At the vdW-DF2 level, GaTaSeCl4 [C2, No. 5] shows a formation energy of -1.33 eV per atom.